Computed values

Crystal; Functional; Result
CdCl2 on Bi2Se3; HSE06 with r²SCAN's spin-orbit shift; "computed energy gap of Bi2Se3 0.915 eV; computed energy gap of CdCl2 5.39 eV"
CdBr2/In2Se3-oct bilayer; HSE06 with r²SCAN's spin-orbit shift; "computed energy gap of In2Se3-oct 1.50 eV; computed energy gap of CdBr2 4.38 eV"
ScOBr/PtSe2 bilayer; HSE06 with r²SCAN's spin-orbit shift; "computed energy gap of PtSe2 1.74 eV; computed energy gap of ScOBr 4.83 eV"
Sb2Te2Se/CdI2 bilayer; HSE06 with r²SCAN's spin-orbit shift; "computed energy gap of CdI2 3.12 eV; computed energy gap of Sb2Te2Se 0.762 eV"
WSeTe/WTeSe bilayer; HSE06 with r²SCAN's spin-orbit shift; "computed energy gap of WTeSe 1.49 eV; computed energy gap of WSeTe 1.49 eV"
SnS/PbFI bilayer; HSE06 with r²SCAN's spin-orbit shift; "computed energy gap of PbFI 2.77 eV; computed energy gap of SnS 2.13 eV"
ZrSeS/ZrS2 bilayer; HSE06 with r²SCAN's spin-orbit shift; "computed energy gap of ZrS2 1.98 eV; computed energy gap of ZrSeS 1.38 eV"
HfNI/HfNCl bilayer; HSE06 with r²SCAN's spin-orbit shift; "computed energy gap of HfNCl 3.373 eV; computed energy gap of HfNI 1.367 eV"
MoSSe on PtSeTe; HSE06 with r²SCAN's spin-orbit shift; "computed energy gap of PtSeTe 1.131 eV; computed energy gap of MoSSe 1.938 eV"
In2Se3-tet on SnSe; HSE06 with r²SCAN's spin-orbit shift; "computed energy gap of SnSe 1.510 eV; computed energy gap of In2Se3-tet 1.504 eV"
ZrNCl/CdI2 bilayer; HSE06 with r²SCAN's spin-orbit shift; "computed energy gap of CdI2 3.12 eV; computed energy gap of ZrNCl 2.88 eV"